Computed values

YPd2Ge2 (I4/mmm) by r2SCAN => ħω_ph at 50% of cumulative ρ(77 K) 9.4 meV
LaY5In6 (Immm) by r2SCAN => ħω_ph at 50% of cumulative ρ(77 K) 7.0 meV
TiW (Amm2) by r2SCAN => ħω_ph at 50% of cumulative ρ(77 K) 16 meV
Nb3B4 (Immm) by r2SCAN => ħω_ph at 50% of cumulative ρ(77 K) 26 meV
Sc6SiS5 (C2/m) by r2SCAN => ħω_ph at 50% of cumulative ρ(77 K) 20 meV
ordered Hf0.25Zr0.75C (Pm-3m) by PBEsol + spin-orbit coupling => ħω_ph at 50% of cumulative ρ(77 K) 20 meV
SrCu2Sn2 (C2/m) by r2SCAN => ħω_ph at 50% of cumulative ρ(77 K) 9.9 meV
WAl12 (Im-3) by PBEsol + spin-orbit coupling => ħω_ph at 50% of cumulative ρ(77 K) 19 meV
Sc2HfAl9 (P4/mmm) by r2SCAN => ħω_ph at 50% of cumulative ρ(77 K) 21 meV
CaAl4 (I4/mmm) by r2SCAN => ħω_ph at 50% of cumulative ρ(77 K) 12 meV
β-Nb2C (P-31m) by r2SCAN => ħω_ph at 50% of cumulative ρ(77 K) 20 meV
Mg3TiNi2 (Fd-3m) by r2SCAN => ħω_ph at 50% of cumulative ρ(77 K) 20 meV